Computed values

Q: What does SevenNet-0+D3(BJ) (machine-learned potential) give for vacancy-ordered double perovskite cesium hexachloropalladate?
A: The cell volume is 1081 Å³, the number of formula units Z is 4 and the volume per atom is 30.04 Å³.

Q: What does HSE06 give for hexagonal Ca3SeC3 (P-6m2, no. 187)?
A: The conventional cell volume (Z = 1) is 133.2 Å³.

Q: What does PET-OMat-S (machine-learned potential) give for GeC2P4 (Pn-3m)?
A: The volume of the unit cell (Z = 2) is 936.1 Å³.

Q: What does PBEsol give for orthorhombic Pd3AgCa3Sr (Pmm2, no. 25)?
A: The unit-cell volume (8 atoms) is 181.1 Å³.

Task: estimate the r²SCAN+SOC result for tetragonal Cu2LaP2 (I4/mmm, no. 139).
Answer: cell volume V (10 atoms) 170.6 Å³ and volume per atom 17.06 Å³

Task: estimate the r2SCAN result for tetragonal SnAlAuS4 (I-4, no. 82).
Answer: cell volume V 330.9 Å³ and number of atoms in the cell 14

Task: estimate the PBE result for hcp Pt (P63/mmc).
Answer: conventional cell volume 31.53 Å³ and number of atoms in the cell 2

Q: What does PBEsol give for LiPbBr3 (Pm-3m)?
A: The unit-cell volume (Z = 1) is 199.0 Å³ and the volume per atom is 39.81 Å³.

Task: estimate the r²SCAN+rVV10 result for LiSnP (R-3m).
Answer: cell volume V (hexagonal axes, Z = 6) 366.8 Å³

Q: What does HSE06 give for trigonal PuTl2Cl6 (P-3m1, no. 164)?
A: The unit cell volume (9 atoms) is 293.2 Å³.

Task: estimate the r²SCANh result for triclinic Sn13BeMg13SiP28 (P1, no. 1).
Answer: unit cell volume 1352 Å³, number of formula units Z 1 and volume per atom 24.15 Å³

Q: What does r2SCAN give for orthorhombic Al2PoTe2 (Imm2, no. 44)?
A: The volume of the unit cell is 335.4 Å³, the number of formula units Z is 2 and the volume per atom is 33.54 Å³.